Simulation summary

Crystal; Space group; Functional; C24 [GPa]; C25 [GPa]; C26 [GPa]; C34 [GPa]; C35 [GPa]; C36 [GPa]
triclinic C₂₀H₂₈CoNa₂O₂₆; P1̄, #2; r2SCAN+U+rVV10; -0.2; -0.6; -11.1; -1.2; -2.8; 2.7